Computed values

cubic CrB<sub>4</sub>O<sub>6</sub>N [#216], temperature: 300, grain: 20 | Boltzmann equation in r2SCAN+U (remark: without scattering by spins) | mean lattice thermal conductivity at 300 K by the Boltzmann equation in r2SCAN+U: 107.01 W/(m K) | lattice thermal conductivity in its worst direction at 300 K by the Boltzmann equation in r2SCAN+U: 107.01 W/(m K) | ratio of the best direction's lattice thermal conductivity to the worst's at 300 K by the Boltzmann equation in r2SCAN+U: 1.00 | mean lattice thermal conductivity in r2SCAN+U at 300 K in grains of 20 nm: 14.0 W/(m K)